First-principles data

formula & space group & case & functional & remark & result \\
\hline
ZrVSi/4H-SiC(000-1) contact & - & - & r2SCAN meta-GGA & - & interface energy 1.78 J/m² \\
TaPdGe & P63mc & - & PET-MAD-S 1.6 (machine-learned potential) & - & bulk modulus 165 GPa \\
K2PdS2 & Immm & - & r2SCAN meta-GGA & - & formation energy -1.08 eV/atom \\
monoclinic Sr2CoWO6 & - & - & r2SCAN+U & - & mean on site force constant (Sr) 103 N/m; mean on site force constant (Co) 170 N/m; mean on site force constant (W) 628 N/m; mean on site force constant (O) 201 N/m \\
MgTaV2O6 & P1 & - & r2SCAN+U & - & elastic constant (C44) 86.7 GPa; elastic constant (C55) 82.3 GPa; elastic constant (C66) 79.8 GPa; elastic constant (C14) 0.5 GPa; elastic constant (C15) -0.2 GPa; elastic constant (C16) 3.3 GPa \\
orthorhombic SrTcO3 & - & - & r2SCAN meta-GGA & - & magnetic moment 0.00 μB/atom \\
La7SbP5 & Cmcm & - & r2SCAN+rVV10 & - & field gradient Vzz (Sb) -8.56 ×10²¹ V/m²; field gradient's asymmetry (Sb) 0.65; quadrupole coupling size (Sb) 112 MHz; highest NQR line (Sb) 31.5 MHz \\
AsSeI & P21/c & on the r2SCAN+rVV10 structure & LC-ωPBE & - & theoretical least direct gap 6.62 eV \\
Ge3As2Se6 & R-3m & - & HSE06 + spin-orbit coupling & - & undoped Seebeck coefficient with scattering by density of states (300 K) 343 μV/K; undoped Seebeck coefficient with scattering by density of states (600 K) 225 μV/K; undoped Seebeck coefficient with scattering by density of states (900 K) 126 μV/K \\
CaLa2Te3 & P-3m1 & - & r2SCAN meta-GGA & - & resistivity from phonons at 300 K (in the basal plane) 43.88 μΩ cm; resistivity from phonons at 300 K (along c) 210.0 μΩ cm; electron-phonon coupling constant λ 0.358; electrons' mean free path at 300 K 5.165 nm \\
β-SnSe & - & Sn_Se & r2SCAN+rVV10 with HSE06 band edges & further charges may be stable; By its imaginary polar vibration the perfect crystal would distort at 0 K, and these numbers are for the undistorted form & relaxation energy (hole capture at charge -1) 0.15 eV; mean phonon energy (hole capture at charge -1) 13 meV; lower bound on the Huang Rhys factor (hole capture at charge -1) 10.9 \\
Yb2ScInO & P4/mmm & - & optB88-vdW & - & formation energy -1.68 eV/atom \\